Simulation summary

When AcCrO3 in Pm-3m is calculated with r²SCAN+U, the largest spin magnetic moment in an atom-centered sphere is 2.36 μB. When Sc2CoCu in P4/mmm is calculated with DFT (r2SCAN), the largest spin magnetic moment in an atom-centered sphere is 1.32 μB. When WCrCo2 in P4/mmm is calculated with DFT (r2SCAN), the largest spin magnetic moment in an atom-centered sphere is 1.46 μB and the energy of the most stable non-altermagnetic spin configuration with respect to the most stable altermagnetic one is -4.8 meV per magnetic atom. We ran DFT (r2SCAN) on CrPd2Pt5 in I4/mmm and found that its largest spin magnetic moment in an atom-centered sphere is 3.05 μB.